At the DFT-r2SCAN level, LaPdAg (Pnma, #62) shows an atomic volume of 22.7 Å³/atom.

At the DFT-r2SCAN level, LiCdPO4 (Pna2_1, #33) (remark: signs depend on the cell's orientation) shows a d15 coefficient of -0.6 pC/N, a d24 coefficient of -6.0 pC/N, a d31 coefficient of 3.3 pC/N, a d32 coefficient of -9.6 pC/N and a d33 coefficient of -0.7 pC/N.

At the DFT-r2SCAN level, 2H Cu3Al martensite shows a reflectivity at 450 nm of 37 %, a reflectivity at 550 nm of 69 %, a reflectivity at 633 nm of 85 % and a reflectivity at 650 nm of 86 %.

At the r²SCAN+rVV10 with HSE06 band edges level, I-42m Cu2ZnSiTe4(001) on Cmc21 Al4CO4(010) shows a VBM of the film relative to the substrate of 4.22 eV and a CBM of the film relative to the substrate of -0.11 eV.

At the DFT-r2SCAN level, Hf4CuSi4 (C2/m, #12) shows an absorption cross section per particle volume (C_abs/V) for a small sphere immersed in water, 400 to 700 nm of 13 μm²/μm³ and an absorption cross section per particle volume (C_abs/V) for a small sphere immersed in water, 700 to 1350 nm of 4.6 μm²/μm³.

According to DFT-r2SCAN, CaMgB14 (Imma, #74) has a F_vib including zero-point energy at 50 K of 119 meV atom⁻¹, a F_vib including zero-point energy at 100 K of 119 meV atom⁻¹, a F_vib including zero-point energy at 200 K of 117 meV atom⁻¹, a F_vib including zero-point energy at 298 K of 111 meV atom⁻¹, a F_vib including zero-point energy at 600 K of 69 meV atom⁻¹ and a F_vib including zero-point energy at 1000 K of -35 meV atom⁻¹.

According to DFT-r2SCAN, Y5Hf3N8 (R-3m, #166) has a ρλ along the worst axis of 14.3 ×10⁻¹⁶ Ω m².

According to DFT-r2SCAN, delafossite LuAgO2 (R-3m) has a calculated density of 8.31 g/cm³, a decomposition energy ΔEd (compound minus competing phases) of -4 meV atom⁻¹ and a cohesive energy of 5.66 eV/atom.

According to DFT-r2SCAN, InAl2CrS6 (C2/c, #15) (at 300 K) has a phonon thermal conductivity of 4.4 W/(m·K), a lattice contribution to thermal conductivity in the isotopically pure limit of 4.4 W/(m·K), a κ_lat (grain size 100 nm) of 2.3 W/(m·K), a phonon thermal diffusivity Dph of 2.5 mm²/s, a CV per unit volume of 1.78 MJ/(m³ K) and an anharmonic linewidth/frequency (heat-capacity-weighted, %) of 1.6.

At the DFT-r2SCAN level, Ca2Au3Al4Ge (P-4m2) shows a magnitude of CQ(Ge) of 54.2 MHz and a highest ν_NQR(Ge) of 9.04 MHz.

At the DFT-r2SCAN level, B31 RhSi shows a fraction of the positive contribution to thermal expansion canceled by modes with negative Grüneisen parameters at 300 K (r2SCAN) of 0.00 %, a mean linear thermal expansion coefficient at 300 K within the full quasi-harmonic approximation (r2SCAN) of 9.2 ppm/°C and a tensile modulus × squared mean CLTE (300 K, r2SCAN) of 20.6 J/(m³ K²).

At the DFT-r2SCAN level, YPt6Ge (P4/mmm) shows an Y 4d electron count per atom (filled states) of 2.2, a centroid of the occupied Y 4d PDOS (EF = 0) of -3.58 eV, a Pt 5d electron count per atom (filled states) of 9.0, a centroid of the occupied Pt 5d PDOS (EF = 0) of -3.35 eV, a Ge 4s electron count per atom (filled states) of 1.6 and a centroid of the occupied Ge 4s PDOS (EF = 0) of -8.98 eV.